DFT results

When 4H-silicon carbide is calculated with PBE+D3(BJ), the lowest optical phonon at the zone centre (negative if imaginary) is 190.9 cm⁻¹ and the mean electronic relative permittivity is 7.070. In experiments on SiC (P63mc), the electronic permittivity is 6.78 (4H, along c).

We ran r²SCAN on europium(II) carbonate (EuCO3) [#62] and found that its density is 5.50 g/cm³, its energy above competing phases is -33 meV/atom and its cohesive energy is 6.04 eV/atom.